DFT-PBEsol run on tau-MnAl [P4/mmm], +1% uniaxial strain along [100] finished: frequency of the lowest Γ-point optical mode (negative values denote imaginary frequencies) = 297.9 cm⁻¹
r2SCAN+rVV10 run on ordered W₀.₇₅Mo₀.₂₅Se₂ [P6̄m2] finished: frequency of the lowest Γ-point optical mode (negative values denote imaginary frequencies) = 15.26 cm⁻¹